DFT results

According to r2SCAN meta-GGA, Cs2Sr(TeO4)(TeO3) [#156] has a shear modulus of 12 GPa and a Young's modulus of 32 GPa.
According to r²SCAN+U, ordered Sr0.8Ca0.2FeO3 [#83] has a shear modulus of 101 GPa, a Young's modulus of 251 GPa, a Poisson ratio of 0.25, a density of 5.35 g/cm³, a hydrostatic bulk modulus of 166 GPa and a universal anisotropy index of 0.04.
According to r2SCAN meta-GGA, TiTa3 [#160] has a shear modulus of 51 GPa and a Young's modulus of 140 GPa.
At the r²SCAN+rVV10 level, CaZn2Sb2 [P-3m1] shows a shear modulus of 18.6 GPa, a Young's modulus of 50.0 GPa, a Poisson ratio of 0.34, a density of 5.48 g/cm³, a hydrostatic bulk modulus of 52.1 GPa and a universal anisotropy index of 3.9.
At the r2SCAN meta-GGA level, DyFe6Ga6 [Immm] shows a shear modulus of 72.2 GPa, a Young's modulus of 182 GPa, a Poisson ratio of 0.26, a density of 8.25 g/cm³, a hydrostatic bulk modulus of 127 GPa and a universal anisotropy index of 0.36.
At the r2SCAN meta-GGA level, Cs2Al2O(AsO4)2 [P-1] shows a shear modulus of 17.8 GPa, a Young's modulus of 44.7 GPa, a Poisson ratio of 0.25, a density of 3.83 g/cm³, a hydrostatic bulk modulus of 28.3 GPa and a universal anisotropy index of 1.9.
According to r²SCAN+rVV10, HfSn2Se4 [#55] has a shear modulus of 12 GPa and a Young's modulus of 30 GPa.
According to r2SCAN meta-GGA, AgBiO2 [#166] has a shear modulus of 19 GPa and a Young's modulus of 52 GPa.
At the r2SCAN meta-GGA level, CsAg [#225] shows a shear modulus of 3 GPa and a Young's modulus of 8 GPa.
At the r2SCAN meta-GGA level, CaMgPd [#62] shows a shear modulus of 24 GPa and a Young's modulus of 62 GPa.
At the r2SCAN meta-GGA level, LiMnC [#129] shows a shear modulus of 47 GPa and a Young's modulus of 121 GPa.
According to r²SCAN+rVV10, HgSnAs2 [#122] has a shear modulus of 25 GPa and a Young's modulus of 66 GPa.
According to r2SCAN meta-GGA, Sr3Mg2 [#127] has a shear modulus of 8.0 GPa, a Young's modulus of 20.9 GPa, a Poisson ratio of 0.31, a density of 2.42 g/cm³, a hydrostatic bulk modulus of 18.0 GPa and a universal anisotropy index of 3.0.
At the r2SCAN meta-GGA level, Ti3SiN2 [P63/mmc] shows a shear modulus of 138 GPa and a Young's modulus of 342 GPa.
At the r2SCAN meta-GGA level, Ti3VPt12 [P4/mmm] shows a shear modulus of 115 GPa, a Young's modulus of 300 GPa, a Poisson ratio of 0.30, a density of 17.5 g/cm³, a hydrostatic bulk modulus of 254 GPa and a universal anisotropy index of 0.41.
At the r2SCAN meta-GGA level, SrCuZnGe2 [#119] shows a shear modulus of 48.5 GPa, a Young's modulus of 119 GPa, a Poisson ratio of 0.23, a density of 6.27 g/cm³, a hydrostatic bulk modulus of 72.8 GPa and a universal anisotropy index of 0.13.
At the r2SCAN meta-GGA level, ScGeO3 [#162] shows a shear modulus of 53 GPa and a Young's modulus of 139 GPa.
According to r2SCAN meta-GGA, Ca2Hg [#62] has a shear modulus of 13 GPa and a Young's modulus of 34 GPa.
At the r2SCAN meta-GGA level, Y4Ga2O [#139] shows a shear modulus of 52 GPa and a Young's modulus of 128 GPa.
According to r²SCAN+rVV10, 1T-Gd2CCl2 [P-3m1] has a shear modulus of 23.0 GPa, a Young's modulus of 58.0 GPa, a Poisson ratio of 0.26, a density of 5.88 g/cm³, a hydrostatic bulk modulus of 32.7 GPa and a universal anisotropy index of 4.0.
According to r²SCAN+rVV10, BaBi2O(BO3)2 [#176] has a shear modulus of 20 GPa and a Young's modulus of 55 GPa.
At the r2SCAN meta-GGA level, Ti2VAl [#225] shows a shear modulus of 62.2 GPa and a Young's modulus of 159 GPa.
At the r2SCAN meta-GGA level, La3Cu2Al3 [Cmcm] shows a shear modulus of 26.6 GPa, a Young's modulus of 67.4 GPa, a Poisson ratio of 0.27, a density of 5.63 g/cm³, a hydrostatic bulk modulus of 48.0 GPa and a universal anisotropy index of 0.96.
At the r²SCAN+rVV10 level, ordered Mg0.25Cd0.75S [#215] shows a shear modulus of 17.0 GPa, a Young's modulus of 46.7 GPa, a Poisson ratio of 0.38, a density of 4.17 g/cm³, a hydrostatic bulk modulus of 62.3 GPa and a universal anisotropy index of 1.5.
At the r2SCAN meta-GGA level, Sc2Pd3Au2 [#12] shows a shear modulus of 53.1 GPa, a Young's modulus of 142 GPa, a Poisson ratio of 0.33, a density of 11.3 g/cm³, a hydrostatic bulk modulus of 143 GPa and a universal anisotropy index of 0.74.
At the DFT (PBEsol) level, Ta4NbC4 [#87] shows a shear modulus of 184 GPa and a Young's modulus of 456 GPa.
At the r2SCAN meta-GGA level, Sr2Bi2Se5 [#164] shows a shear modulus of 18 GPa and a Young's modulus of 43 GPa.
At the r2SCAN meta-GGA level, Ti3Cu2Ga4 [#12] shows a shear modulus of 86.4 GPa, a Young's modulus of 213 GPa, a Poisson ratio of 0.23, a density of 6.92 g/cm³, a hydrostatic bulk modulus of 133 GPa and a universal anisotropy index of 0.06.
At the r²SCAN+rVV10 level, C18H38N4O7 [#5] shows a shear modulus of 5.2 GPa, a Young's modulus of 13.9 GPa, a Poisson ratio of 0.33, a density of 1.29 g/cm³, a hydrostatic bulk modulus of 12.6 GPa and a universal anisotropy index of 3.4.
According to r²SCAN+rVV10, K2SiAs2 [#72] has a shear modulus of 11.9 GPa, a Young's modulus of 30.9 GPa, a Poisson ratio of 0.30, a density of 2.94 g/cm³, a hydrostatic bulk modulus of 25.3 GPa and a universal anisotropy index of 3.1.
At the r2SCAN meta-GGA level, Sr3LaTi4N8 [Pmm2] shows a shear modulus of 59 GPa and a Young's modulus of 154 GPa.
According to r2SCAN meta-GGA, half-Heusler LuPtSb has a shear modulus of 56.4 GPa, a Young's modulus of 145 GPa, a Poisson ratio of 0.29, a density of 11.9 g/cm³, a hydrostatic bulk modulus of 115 GPa and a universal anisotropy index of 0.05.